r²SCAN+D3(BJ) gives monoclinic HfCl₄ (P2/c) a cell volume V (10 atoms) of 268.4 Å³ and a volume per atom of 26.84 Å³.
PBEsol predicts that tetragonal CdPbS₂ (P-4m2) has a cell volume V of 117.9 Å³ and a number of atoms in the cell of 4.
r2SCAN gives NaPdAs (P63/mmc) a cell volume V (6 atoms) of 102.5 Å³ and a volume per atom of 17.09 Å³.
r2SCAN predicts that hexagonal ZrCu₂Zn₉ (P6/mmm) has a cell volume V of 172.0 Å³ and a number of atoms in the cell of 12.
PET-MAD-S 1.6 (machine-learned potential) predicts that tetragonal ThRhSi₃ (I4mm) has a cell volume V (Z = 2) of 173.6 Å³ and a volume per atom of 17.36 Å³.
revTPSS predicts that wurtzite BeO (P63mc) has a cell volume V of 27.84 Å³ and a number of atoms in the cell of 4.
PBEsol gives monoclinic Ba₃CaLa₂Nb₂O₁₂ (Pm) a cell volume V (20 atoms) of 307.4 Å³.
PBEsol predicts that Fe5Co3 (C2/m) has a cell volume V (Z = 2) of 175.3 Å³.
PBE gives orthorhombic HfPd (Cmcm) a cell volume V of 150.7 Å³ and a number of formula units Z of 4.
PBE predicts that orthorhombic Cs₃NaSn₄ (Cmcm) has a cell volume V of 1535 Å³, a number of formula units Z of 4 and a volume per atom of 47.96 Å³.
LDA gives rhombohedral La₂Se₂S (R-3m) a cell volume V (hexagonal axes, 15 atoms) of 451.6 Å³.
BLYP gives rock-salt SrTe a cell volume V of 319.2 Å³, a number of formula units Z of 4 and a volume per atom of 39.90 Å³.